Calculated properties

| Compound | Space group | Functional | Mean interband ε2 from 800 to 2500 nm |
|---|---|---|---|
| FePd | P4/nmm | r2SCAN meta-GGA | 36 |
| Mg3TaIr4 | P4/mmm | r2SCAN meta-GGA | 19 |
| Mg3Au12In | P4/mmm | r2SCAN meta-GGA | 18 |
| Sc5Ru6Si | Immm | r2SCAN meta-GGA | 45 |